Task: estimate the r2SCAN with HSE06 band edges result for interstitial O in wolframite-type InVO4 (space group P2/c).
Answer: (0/2-) CTL above the VBM 2.32 eV

Q: What does r2SCAN meta-GGA give for PdIr₂Ti₃ (space group P4/mmm)?
A: The volume scaling exponent of the magnetic moment is 1.97 and the inverse volume compressibility is 205 GPa.